Within r²SCAN, iron nickel phosphide (Fe$_3$NiP$_4$) in #6 is found to have a bulk modulus of 162 GPa.
Within r²SCAN, the Ba-Pd-Au compound Ba$_2$PdAu in #225 is found to have a theoretical band gap with spin-orbit coupling of 0.00 eV.
Within r²SCAN, Cs3YF6 in P21/c is found to have an electron density of states mass of 0.49 m_e, an effective density of conduction states at 300 K of 8.6e+18 per cm³, a distance to the next conduction band of 1.20 eV, a hole mass of 20 m_e, a hole density of states mass of 22 m_e and an effective density of valence states at 300 K of 2.6e+21 per cm³.
The (110) surface plane of rock salt YAs (outermost layer YAs, subsurface YAs) was studied in r²SCAN, where its surface energy equals 1.5 J/m2.
the Sc-Ga-Sn compound Sc$_6$GaSn$_2$ in #189 was studied in r²SCAN, where its bulk modulus equals 74 GPa.
Within r2SCAN+rVV10 shifted to the HSE06 gap, Cs$_3$NbTeS$_3$ in #160 is found to have a refractive index at 589 nm (across c) of 2.22 and a refractive index at 589 nm (along c) of 2.33.
calcium lanthanum cobalt phosphide (Ca$_3$LaCo$_8$P$_8$) in #123 was studied in r²SCAN, where its field gradient Vzz (La) equals -3.00 ×10²¹ V/m², its field gradient's asymmetry (La) equals 0.00, its quadrupole coupling size (La) equals 14.9 MHz and its highest NQR line (La) equals 3.20 MHz.
Within r²SCAN, YBi$_2$O$_4$Cl in #123 is found to have a mean on site force constant (Y) of 192 N/m, a mean on site force constant (Bi) of 222 N/m, a mean on site force constant (O) of 159 N/m and a mean on site force constant (Cl) of 31 N/m.
Within r²SCAN, strontium magnesium tantalum oxide (Sr$_3$MgTa$_2$O$_9$) in #164 is found to have a density of 6.84 g/cm³, an energy above competing phases of 10 meV/atom and a cohesive energy of 6.53 eV/atom.
BaLaCuTeSe$_2$ in #63 was studied in r2SCAN+rVV10 and r2SCAN, where its strongest Raman line equals 53 cm-1, its strongest Raman line percent of area equals 35, its strongest Raman line efficiency equals 370 ×10⁻⁹ per cm per sr, its total Raman efficiency equals 1100 ×10⁻⁹ per cm per sr and its mean electronic permittivity equals 6.65.
lanthanum molybdenum nitride (LaMoN$_3$) in #161 was studied in r²SCAN, where its elastic constant (C11) equals 293 GPa, its elastic constant (C12) equals 144 GPa, its elastic constant (C13) equals 76.6 GPa, its elastic constant (C33) equals 220 GPa, its elastic constant (C44) equals 39.2 GPa and its elastic constant (C14) equals 35.7 GPa.
copper indium tin selenide (CuInSnSe$_4$) in #82 was studied in r²SCAN, where its net magnetic moment equals 0.0 μB/atom.
Within r²SCAN, cobalt copper germanide (Co$_2$CuGe) in #139 is found to have a mean spins with what they induce (Co) of 1.04 μB.
lithium scandium magnesium germanide (Li$_2$ScMg$_{15}$Ge$_9$) in #22 was studied in r²SCAN, where its bulk modulus equals 54 GPa.
Ni$_6$(P$_3$O$_{10}$)(P$_2$O$_7$)$_2$ in #11 was studied in r2SCAN+U, where its net magnetic moment equals 0.3 μB/atom.
Within r2SCAN+rVV10, barium samarium indium sulfide (Ba$_3$SmInS$_6$) in #167 (evaluated at temperature T = 300 K) is found to have a lattice thermal conductivity (a) of 1.7 W/(m K), a lattice thermal conductivity (b) of 1.7 W/(m K) and a lattice thermal conductivity (c) of 2.5 W/(m K).
Within r²SCAN, Hf2ZrNi4Bi4 in I-42m is found to have a nearest neighbours (Zr–Ni) of 2.60 Å, a nearest neighbours (Ni–Bi) of 2.62 Å and a nearest neighbours (Hf–Ni) of 2.63 Å.
Ba3NiO4 in R-3c (-0.5% biaxial strain in the (0001) plane) was studied in vdW-DF, where its net magnetic moment equals 0.2 μB/atom.
the Zn-Ti-Mo compound ZnTi$_2$Mo in #123 was studied in PET-OMat-S (machine-learned potential), where its lowest optical phonon at the zone centre (negative if imaginary) equals 136.0 cm⁻¹.
the Ba-Rh-Ag-Au compound Ba$_8$RhAg$_2$Au in #10 was studied in r²SCAN, where its resistivity times mean free path along worst axis equals 61.5 ×10⁻¹⁶ Ω m².
Within r²SCAN, Ta4Nb2W5 in P-1 is found to have a volume of 17 Å³/atom.
Within r²SCAN, Sc$_5$CCl$_8$ in #12 is found to have a shear modulus of 26.5 GPa, a Young's modulus of 64.2 GPa, a Poisson ratio of 0.21, a density of 2.94 g/cm³, a hydrostatic bulk modulus of 34.4 GPa and a universal anisotropy index of 0.80.
lanthanum niobium silicide (LaNbSi) in #129 was studied in r²SCAN, where its shear modulus equals 22 GPa and its Young's modulus equals 59 GPa.
Within r2SCAN with HSE06 band edges, Se$_{i}$ in defect chalcopyrite ZnGa$_2$Se$_4$ (at the allowed chemical potentials that minimize its formation energy) (remark: further charges may be stable) is found to have a formation energy with Fermi level at valence band top (charge -1) of 4.81 eV.
Within PBEsol, the Sc-Co-Au-Ga compound Sc$_4$CoAu$_2$Ga in #166 is found to have an elastic constant C33 of 192.5 GPa, an elastic constant C44 of 34.34 GPa, a Poisson's ratio (Hill average) of 0.348, a longitudinal speed of sound in a polycrystal of 4.441 km/s, a transverse speed of sound in a polycrystal of 2.143 km/s and an elastic Debye temperature of 274.8 K.
the Mg-Ag-Au-Al compound Mg$_2$AgAu$_4$Al in #166 was studied in r²SCAN, where its states at the Fermi level per eV per atom of its element (Ag 4d) equals 0.039, its states at the Fermi level per eV per atom of its element (Au 5d) equals 0.058 and its states at the Fermi level per eV per atom of its element (Al 3p) equals 0.37.
the Sc-Rh-Ag compound Sc$_4$RhAg$_3$ in #123 was studied in r²SCAN, where its mean Bader basin volume (Sc) equals 11.6 Å³, its mean Bader basin volume (Rh) equals 25.7 Å³ and its mean Bader basin volume (Ag) equals 26.8 Å³.
Within r2SCAN+rVV10, Tl3Bi3PaSe8 in R-3m is found to have a distance to the next valence band of its spin of 0.97 eV.
CoPt7 in Fm-3m was studied in r²SCAN, where its net magnetic moment equals 0.6 μB/atom.
P-4m2 HgCdTe2(112) [zincblende (110)] on I-42d ZnSnSb2(110), fit 4 was studied in r2SCAN+rVV10, where its work of separation equals 0.95 J/m², its shortest distance across equals 2.64 Å and its interface dipole equals 0.07 eV.
Within r²SCAN, CuNb2O6 in C2 (at 300 K) is found to have a frequency below which heat is carried (50%) of 70 cm-1 and a frequency below which heat is carried (90%) of 219 cm-1.
Within r²SCAN, Au6Sn5 in C2/c (+1.5% biaxial strain in the (001) plane, other dimensions held) is found to have a density of states within about 0.4 eV of the Fermi level of 0.379 states/eV per atom, an energy relative to the unstrained cell of 5.824 meV/atom and a mean in-plane stress, positive in tension of 2.166 GPa.